| compound | space group | theory | Psp [μC/cm2] |
|---|---|---|---|
| Li2CdZnF6 | R3 | r2SCAN, at 0 K, by one route | 41.8 |
| Na2SrSnS4 | Fmm2 | r2SCAN+rVV10, at 0 K, by one route | 44.1 |
| CaBrCl (calcium bromide chloride) | Pbca | r2SCAN+rVV10, at 0 K, by one route | 0.0 |
| Sr2CaC3S | P21 | BEEF-vdW, at 0 K, by one route | 38.0 |
| Li2CuBr2Cl | Cmc21 | r2SCAN+rVV10, at 0 K, by one route | 29.1 |
| LiSb3O7 | Pc | r2SCAN+rVV10, at 0 K, by one route | 15.6 |
| BiSbAsF9 | C2 | r2SCAN, at 0 K, by one route | 39.9 |
| rhombohedral Al4C3 | R-3m | r2SCAN, at 0 K, by one route | 0.0 |